{"compound": "lithium copper tantalum selenide (Li2CuTaSe4)", "space_group": "P-42m, no. 111", "system": "temperature: 600, doping: 20", "method": "a constant relaxation time in r2SCAN with spin-orbit coupling", "S (n-type, 10²⁰ cm⁻³, 600 K, constant τ) [μV/K]": -254, "CRTA Seebeck coefficient α at a p-type carrier density of 10²⁰ cm⁻³ and 600 K [μV/K]": 330}